Calculated properties

We ran PBEsol+DMFT on orthorhombic Al2MoTi3 in Cmmm, #65 and found that its γ is 5.268 mJ/(mol K²). When Y6CS5 in C2/m is calculated with r2SCAN meta-GGA, the E_hull is 0.0 meV atom⁻¹, the energy of cohesion is 5.99 eV per atom, the total DOS at the Fermi energy is 0.34 per eV per atom, the band-structure Sommerfeld coefficient γ_band is 9.7 mJ/(mol K²) and the D_calc is 4.76 g/cm³.